MnAl (Pmma) / r²SCAN / Bader partial charge averaged over Mn sites: -0.48 e / Bader partial charge averaged over Al sites: 0.48 e
FeIr (Pm-3m) / r²SCAN / Bader partial charge averaged over Fe sites: 0.84 e / Bader partial charge averaged over Ir sites: -0.84 e
Rb$_2$PuTa$_3$O$_{12}$ (R-3m) / r²SCAN+U / Bader partial charge averaged over Rb sites: 0.92 e / Bader partial charge averaged over Pu sites: 2.83 e / Bader partial charge averaged over Ta sites: 3.06 e / Bader partial charge averaged over O sites: -1.16 e
CaCuGa (C2/m) / r²SCAN / Bader partial charge averaged over Ca sites: 1.35 e / Bader partial charge averaged over Cu sites: -0.72 e / Bader partial charge averaged over Ga sites: -0.63 e
TaRh9Sn2 (P4/mmm) / r²SCAN / Bader partial charge averaged over Ta sites: 1.63 e / Bader partial charge averaged over Rh sites: -0.38 e / Bader partial charge averaged over Sn sites: 0.89 e
RbYZnSe$_3$ (Cmcm) / r²SCAN+rVV10 / Bader partial charge averaged over Rb sites: 0.82 e / Bader partial charge averaged over Y sites: 1.97 e / Bader partial charge averaged over Zn sites: 0.72 e / Bader partial charge averaged over Se sites: -1.17 e
K$_3$Cu$_3$Ta$_2$Se$_8$ (C2/c) / r²SCAN+rVV10 / Bader partial charge averaged over K sites: 0.84 e / Bader partial charge averaged over Cu sites: 0.33 e / Bader partial charge averaged over Ta sites: 1.74 e / Bader partial charge averaged over Se sites: -0.87 e
Ag$_{12}$ZnAl$_3$ (P4/mmm) / r²SCAN / Bader partial charge averaged over Ag sites: -0.28 e / Bader partial charge averaged over Zn sites: 0.32 e / Bader partial charge averaged over Al sites: 1.01 e
Zr4CoZn3 (P4/mmm) / r²SCAN / Bader partial charge averaged over Zr sites: 1.15 e / Bader partial charge averaged over Co sites: -1.29 e / Bader partial charge averaged over Zn sites: -1.10 e
Zr3Co2PtAl3 (P-62m) / r²SCAN / Bader partial charge averaged over Zr sites: 1.47 e / Bader partial charge averaged over Co sites: -1.96 e / Bader partial charge averaged over Pt sites: -3.51 e / Bader partial charge averaged over Al sites: 1.01 e
Ba2Cu2US5 (#12) / r²SCAN / Bader partial charge averaged over Ba sites: 1.48 e / Bader partial charge averaged over Cu sites: 0.46 e / Bader partial charge averaged over U sites: 2.04 e / Bader partial charge averaged over S sites: -1.19 e
Li4GaIrO6 (C2) / r²SCAN / Bader partial charge averaged over Li sites: 0.90 e / Bader partial charge averaged over Ga sites: 1.95 e / Bader partial charge averaged over Ir sites: 1.98 e / Bader partial charge averaged over O sites: -1.26 e